Calculated properties

With r2SCAN+rVV10, we obtain for PbMgGeCl6 [P-31c] an EFG asymmetry (Ge) of 0.00, an absolute value of eQV_zz/h at the germanium nucleus of 3.74 MHz, a highest nuclear quadrupole resonance frequency of germanium of 0.623 MHz, a Cl-site Vzz of -8.23 ×10²¹ V/m², an EFG asymmetry (Cl) of 0.56 and an absolute value of eQV_zz/h at the chlorine nucleus of 16.3 MHz.

Calculations on the SrLa2Co2ThO8 (113) surface [P4/nbm] with DFT-r2SCAN yield an E_vac − E_VBM of 4.57 eV.

With DFT-PBEsol, we obtain for UCo4In [F-43m] a crystallographic density Dx of 12.11 g/cm³, an average nearest-neighbour interatomic distance of 2.546 Å, an a-axis lattice constant of 6.860 Å and an average nearest-neighbor distance at the 16-coordinate In site of 2.874 Å.

With r2SCAN+rVV10, we obtain for cubic V3Sb(111) on cubic HfO2(111) (remark: this method failed a lab check: work of separation) a work per unit area to separate the interface into two free surfaces of 1.93 J m⁻².